DFT results

r²SCAN with HSE06 band edges predicts that interstitial H in CaSi(BO3)2 (space group R-3) (in the growth that favours it most) has a ΔHf (EF = E_VBM + Eg/2) of 2.06 eV.

HSE06 + spin-orbit coupling predicts that Hg2CdTe2Se (space group Cmc21) has an intrinsic Seebeck coefficient along the c axis at 300 K of -389 μV K⁻¹, an intrinsic Seebeck coefficient along the c axis at 600 K of -203 μV K⁻¹ and an intrinsic Seebeck coefficient along the c axis at 900 K of -150 μV K⁻¹.

GGA-PBEsol gives RbCsMgBrCl3 (space group I4mm) a static k value of 7.

r²SCAN predicts that K2Mg(CO3)2 (space group R-3m) has an effective mass of electrons in the (001) plane of 1.1 mₑ and an electron mass parallel to the c-axis of 1.4 mₑ.